Simulation summary

a lanthanum oxide (0001) (P-3m1)/KSmS₂ (0001) (R-3m) junction was studied in r2SCAN+rVV10, where its W_sep equals 0.401 J m-2, its shortest interatomic distance across the interface equals 2.91 Å and its dipole potential step across the interface equals 1.37 eV.
Within r2SCAN+rVV10, an InGaP₂ (112) (P-4m2) [zincblende (110)]/titanium dioxide (112) (I4₁/amd) junction is found to have a W_sep of 0.50 J m-2, a shortest interatomic distance across the interface of 1.65 Å and a dipole potential step across the interface of -0.83 eV.
Within r2SCAN+rVV10, a germanium telluride (110) (Fm-3m)/hafnium trisulfide (001) (P2₁/m) junction is found to have a W_sep of 0.278 J m-2, a shortest interatomic distance across the interface of 3.53 Å and a dipole potential step across the interface of -0.124 eV.
Within r2SCAN+rVV10, a KNdS₂ (10-14) (R-3m)/cadmium tin arsenide (110) (I-42d) junction is found to have a W_sep of 0.51 J m-2, a shortest interatomic distance across the interface of 2.58 Å and a dipole potential step across the interface of -1.05 eV.
an indium niobate (110) (P2/c)/lanthanum aluminate (110) (Pm-3m) junction was studied in r2SCAN+rVV10, where its W_sep equals 2.18 J m-2, its shortest interatomic distance across the interface equals 1.90 Å and its dipole potential step across the interface equals -0.0197 eV.
Within r2SCAN+rVV10, P6/mmm ThIr5(10-10) on P-3m1 SrMg2As2(0001), fit 2 (remark: this method failed a lab check: work of separation) is found to have a W_sep of 1.76 J m-2.
Within r2SCAN+rVV10, Fm-3m NaI(110) on R-3m SrCN2(01-12) is found to have a W_sep of 0.44 J m-2, a shortest interatomic distance across the interface of 2.46 Å and a dipole potential step across the interface of 0.79 eV.
Within r2SCAN+rVV10, a boron nitride (110) (F-43m)/BaMg₂P₂ (10-11) (P-3m1) junction is found to have a W_sep of 0.63 J m-2, a shortest interatomic distance across the interface of 2.17 Å and a dipole potential step across the interface of 0.80 eV.
a potassium fluoride (100) (Fm-3m)/aluminum arsenide (110) (F-43m) junction, fit 2 was studied in r2SCAN+rVV10, where its W_sep equals 0.359 J m-2, its shortest interatomic distance across the interface equals 1.73 Å and its dipole potential step across the interface equals -1.25 eV.
Within r2SCAN+rVV10, quartz-structured silica (0001) covered by niobium (110) (remark: this method failed its lab check) is found to have a W_sep of 0.28 J m-2, a metal–substrate work of adhesion Wa (not exceeding 2σ_metal) of 0.28 J m-2 and a contact angle θ of 153 deg.
a copper (111) (Fm-3m)/copper indium sulfide (101) (I-42d) junction was studied in r2SCAN+rVV10 (remark: this method failed a lab check: work of separation), where its W_sep equals 1.53 J m-2.
I4/m Ti5Te4(100) on R-3m LaCuO2(11-20) was studied in r2SCAN+rVV10 (remark: this method failed a lab check: work of separation), where its W_sep equals 0.58 J m-2.